According to r²SCAN, the tungsten silicide W<sub>4</sub>Si<sub>3</sub> (P4/nmm, tetragonal) has a formation energy per atom of -0.20 eV atom⁻¹.
According to r²SCAN, Na2SiH6 (Fm-3m) has a m<sub>e</sub>* of 0.40 m_0.
According to the RPA on the spins' coupling (on r2SCAN+U's orbitals), gamma-NaFeO<sub>2</sub> has an energy of antiparallel relative to parallel spins in the random phase approximation of -303 meV per magnetic atom and a RPA superexchange coupling across one anion of -75.6 meV.
According to r2SCAN+rVV10 with HSE06 band edges, trigonal Te(10-10) covered by tetragonal AgGaS<sub>2</sub>(101) has a valence band offset E<sub>v</sub>(film) − E<sub>v</sub>(substrate) of -1.00 eV and a conduction band offset E<sub>c</sub>(film) − E<sub>c</sub>(substrate) of 0.86 eV.